Simulation summary

r2SCAN run on orthorhombic Gd₂Ni₂Sn (space group Cmmm) finished: Sn 5s PDOS per atom integrated over occupied states = 1.4, band center ε_5s − EF of occupied Sn states = -7.62 eV, Sn 5p PDOS per atom integrated over occupied states = 2.9, band center ε_5p − EF of occupied Sn states = -2.46 eV
r2SCAN run on Li3ScIn2O6 (space group C2/m) finished: conduction-band density-of-states effective mass = 0.46 mₑ, effective conduction band density of states (300 K) = 7.7e+18 cm⁻³, ΔE to next CB = 2.03 eV, effective mass (holes) = 1.8 mₑ, density of states effective mass of holes = 4.2 mₑ, valence-band effective DOS at 300 K = 2.2e+20 cm⁻³